Calculated properties

Formula  Symmetry  Method  Result
Cr3Co3B4  Amm2  DFT-r2SCAN  cell volume (20 atoms) 174.2 Å³
Nb4Pt  Fmmm  PET-OMat-S (machine-learned potential)  cell volume 353.9 Å³; number of atoms in the cell 20
Mg₃UN₄  I4/mmm, #139  DFT-r2SCAN  cell volume (16 atoms) 182.6 Å³
Mg3PtZn3Ge2  P-62m  r2SCAN-L  cell volume 155.7 Å³; number of atoms in the cell 9